Calculated properties

Task: estimate the r2SCAN result for Zr6CP2 in C2/m.
Answer: reflectance (450 nm) 48 %, reflectance (550 nm) 48 %, reflectance (633 nm) 50 % and reflectance (650 nm) 50 %

Task: estimate the r2SCAN result for Y7Ga3N2 in Cmmm.
Answer: reflectance (450 nm) 52 %, reflectance (550 nm) 51 %, reflectance (633 nm) 53 % and reflectance (650 nm) 53 %

Q: What does r2SCAN give for ScMg5 in P4/mmm?
A: The reflectance (450 nm) is 80 %, the reflectance (550 nm) is 78 %, the reflectance (633 nm) is 78 % and the reflectance (650 nm) is 78 %.

Task: estimate the r2SCAN result for Fe2Al3 in I4/mmm.
Answer: reflectance (450 nm) 40 %, reflectance (550 nm) 44 %, reflectance (633 nm) 45 % and reflectance (650 nm) 45 %

Task: estimate the r2SCAN result for Mo2B3 in Cmcm.
Answer: reflectance (450 nm) 55 %, reflectance (550 nm) 64 %, reflectance (633 nm) 68 % and reflectance (650 nm) 69 %